orthorhombic Ca1 Mg4 in Immm was studied in r2SCAN (remark: metallic, and in good metals electrons carry most of the heat), where its B/G equals 1.53, its longitudinal speed of sound equals 5.90 km s⁻¹, its sound velocity v$_{T}$ (shear mode) equals 3.49 km s⁻¹, its mean acoustic wave velocity equals 3.86 km s⁻¹, its Debye temperature T$_{D}$ equals 386 K and its minimum lattice thermal conductivity equals 0.81 W/(m K).
Within r2SCAN, Tm2FeC4 in Ibam (remark: metallic, and in good metals electrons carry most of the heat) is found to have a B/G of 2.18, a longitudinal speed of sound of 5.55 km s⁻¹, a sound velocity v$_{T}$ (shear mode) of 2.96 km s⁻¹, a mean acoustic wave velocity of 3.31 km s⁻¹, a Debye temperature T$_{D}$ of 427 K and a minimum lattice thermal conductivity of 1.2 W/(m K).
tetragonal Ge1 Te4 Zn2 in I$\bar{4}$2m was studied in r²SCAN+rVV10, where its B/G equals 1.73, its longitudinal speed of sound equals 3.31 km s⁻¹, its sound velocity v$_{T}$ (shear mode) equals 1.89 km s⁻¹, its mean acoustic wave velocity equals 2.10 km s⁻¹, its Debye temperature T$_{D}$ equals 201 K and its minimum lattice thermal conductivity equals 0.41 W/(m K).
Within r²SCAN+rVV10, rhombohedral Ir2 La4 Te1 in R$\bar{3}$m (remark: metallic, and in good metals electrons carry most of the heat) is found to have a B/G of 2.03, a longitudinal speed of sound of 2.98 km s⁻¹, a sound velocity v$_{T}$ (shear mode) of 1.62 km s⁻¹, a mean acoustic wave velocity of 1.81 km s⁻¹, a Debye temperature T$_{D}$ of 171 K and a minimum lattice thermal conductivity of 0.35 W/(m K).